Calculated properties

Ba2CaCu2HgO6 [P4/mmm] by Meep, on r2SCAN with the gap of HSE06 -> wire-grid polarisation extinction ratio for 365 nm light 4.4 dB, wire-grid polarizer transmittance at 365 nm 71 %